Computed values

compound  space group  method  maximum electronic contribution to the Pockels coefficient [pm/V]
orthorhombic NH4TiOF3  Pma2, No. 28  r2SCAN and r2SCAN+rVV10  1.18